Calculated properties

scandium thiophosphate (#2) was studied in r2SCAN+rVV10, where its E above hull equals 0.0 meV/atom, its cohesive energy equals 4.44 eV per atom and its theoretical density equals 2.57 g/cm³.

In experiments on MnSe (cubic, Fm-3m), the density is 5.59 g/cm³ (288 K). In experiments on MnSe (α, Fm-3m), the cohesive energy is 697.5 kJ/mol (298 K, mass spectrometry). MnSe (P63mc) was studied in r2SCAN, where its E above hull equals 0.0 meV/atom, its cohesive energy equals 3.82 eV per atom and its theoretical density equals 4.44 g/cm³.

GaTeSe₂ (#6) was studied in r2SCAN+rVV10, where its E above hull equals 97 meV/atom, its cohesive energy equals 3.08 eV per atom, its theoretical density equals 5.08 g/cm³ and its heat of formation with spin-orbit effects included equals -0.344 eV per atom.

CsCoScF6 (C2/m) was studied in r2SCAN+U, where its E above hull equals 0.0 meV/atom and its theoretical density equals 3.83 g/cm³.

Within r2SCAN+U, Y2VO5 (C2/c) is found to have an E above hull of 68 meV/atom and a theoretical density of 4.57 g/cm³.

Ra₂LaAg₅S₆ (#12) was studied in r2SCAN+rVV10, where its E above hull equals 0.0 meV/atom, its cohesive energy equals 4.22 eV per atom, its theoretical density equals 6.50 g/cm³ and its heat of formation with spin-orbit effects included equals -1.231 eV per atom.

Cs₇Cu₆F₁₉ (#14) was studied in r2SCAN+U, where its E above hull equals 0.0 meV/atom and its theoretical density equals 4.92 g/cm³.

CaSnS₃ (#148) was studied in r2SCAN, where its E above hull equals 66 meV/atom, its cohesive energy equals 4.05 eV per atom, its theoretical density equals 3.53 g/cm³ and its heat of formation with spin-orbit effects included equals -1.210 eV per atom.

Within r2SCAN+U, RaSr3Mn4O12 (P-6m2) is found to have an E above hull of 41 meV/atom, a theoretical density of 6.15 g/cm³ and a heat of formation with spin-orbit effects included of -2.494 eV per atom.

RbNa₂TmF₆ (#146) was studied in r2SCAN (remark: 4f levels left out), where its E above hull equals 58 meV/atom and its theoretical density equals 4.27 g/cm³.

IrVI₆ (#162) was studied in r2SCAN+U+rVV10, where its E above hull equals 34 meV/atom, its theoretical density equals 6.04 g/cm³ and its heat of formation with spin-orbit effects included equals -0.337 eV per atom.

Within r2SCAN+rVV10, C₂H₆P₂S₆ (#14) is found to have an E above hull of 13 meV/atom, a cohesive energy of 3.64 eV per atom and a theoretical density of 1.88 g/cm³.

Within r2SCAN, cubic perovskite RbHgF₃ (#221) is found to have an E above hull of 11 meV/atom, a cohesive energy of 2.93 eV per atom, a theoretical density of 6.09 g/cm³ and a heat of formation with spin-orbit effects included of -2.152 eV per atom.

KYS₂ (#166) was studied in r2SCAN+rVV10, where its E above hull equals 0.0 meV/atom, its cohesive energy equals 5.06 eV per atom and its theoretical density equals 3.13 g/cm³.

K₄La₃ScTe₈ (#166) was studied in r2SCAN+rVV10, where its E above hull equals 21 meV/atom, its cohesive energy equals 4.20 eV per atom, its theoretical density equals 4.61 g/cm³ and its heat of formation with spin-orbit effects included equals -1.653 eV per atom.

Within r2SCAN+rVV10, RbCaZnBr₅ (#15) is found to have an E above hull of 25 meV/atom, a cohesive energy of 3.26 eV per atom and a theoretical density of 3.62 g/cm³.

spinel MgRh2O4 (Fd-3m) was studied in r2SCAN, where its E above hull equals 0.0 meV/atom, its cohesive energy equals 4.92 eV per atom and its theoretical density equals 6.26 g/cm³.

Within r2SCAN, CsAgSiF6 (P312) is found to have an E above hull of 27 meV/atom, a cohesive energy of 4.42 eV per atom and a theoretical density of 3.71 g/cm³.

Within r2SCAN, Ac(NO3)2Br (C2/c) is found to have an E above hull of 16 meV/atom, a cohesive energy of 4.37 eV per atom, a theoretical density of 4.47 g/cm³ and a heat of formation with spin-orbit effects included of -1.217 eV per atom.

Experiment gives Mg3Cr2Si3O12 (Ia-3d) a density of 3.852 g/cm³ (knorringite, 298 K). Mg₃Cr₂Si₃O₁₂ (#230) was studied in r2SCAN+U, where its E above hull equals 49 meV/atom and its theoretical density equals 3.85 g/cm³.

Within r2SCAN+rVV10, Rb₃La₂YTe₆ (#12) is found to have an E above hull of 4 meV/atom, a cohesive energy of 4.24 eV per atom, a theoretical density of 4.90 g/cm³ and a heat of formation with spin-orbit effects included of -1.705 eV per atom.

Within r2SCAN, Zr₆CCl₁₄ (#64) is found to have an E above hull of 0.0 meV/atom, a cohesive energy of 4.93 eV per atom and a theoretical density of 3.35 g/cm³.

SnCl₄·3H₂O (#14) was studied in r2SCAN+rVV10, where its E above hull equals 0.0 meV/atom, its cohesive energy equals 3.40 eV per atom, its theoretical density equals 2.60 g/cm³ and its heat of formation with spin-orbit effects included equals -1.161 eV per atom.

Ac₂Mn₂O₃Se₂ (#139) was studied in r2SCAN, where its E above hull equals 0.0 meV/atom, its cohesive energy equals 5.54 eV per atom, its theoretical density equals 7.45 g/cm³ and its heat of formation with spin-orbit effects included equals -2.528 eV per atom.

SrCaCrF₇ (#62) was studied in r2SCAN+U, where its E above hull equals 1 meV/atom and its theoretical density equals 3.64 g/cm³.

Within r2SCAN+rVV10, C₃₆H₃₄O₄ (#2) is found to have an E above hull of 165 meV/atom, a cohesive energy of 5.10 eV per atom and a theoretical density of 1.37 g/cm³.

Within r2SCAN+U+rVV10, MnCl₂·H₂O (#62) is found to have an E above hull of 0.0 meV/atom and a theoretical density of 2.56 g/cm³.

KMnCr₂O₈ (#2) was studied in r2SCAN+U, where its E above hull equals 13 meV/atom and its theoretical density equals 3.03 g/cm³.

Within r2SCAN+U, MgTi₁₁O₂₀ (#6) is found to have an E above hull of 1 meV/atom and a theoretical density of 3.85 g/cm³.

Within r2SCAN, PbMgCdF₆ (#163) is found to have an E above hull of 51 meV/atom, a cohesive energy of 4.12 eV per atom, a theoretical density of 5.52 g/cm³ and a heat of formation with spin-orbit effects included of -2.870 eV per atom.

Within r2SCAN+rVV10, Rb₂CaCdBr₆ (#14) is found to have an E above hull of 20 meV/atom, a cohesive energy of 3.23 eV per atom and a theoretical density of 4.06 g/cm³.

In the lab, Pb2(CO3)Cl2 (P4/mbm) shows a density of 6.13 g/cm³ (phosgenite). Within r2SCAN, Pb2(CO3)Cl2 (P4/mbm) is found to have an E above hull of 0.0 meV/atom, a cohesive energy of 4.52 eV per atom, a theoretical density of 6.09 g/cm³ and a heat of formation with spin-orbit effects included of -1.386 eV per atom.